crystal; space group; method; volume of the unit cell (Z = 1) [Å³]
Y₂PdInSn₄; P4/mmm; PBEsol; 183.2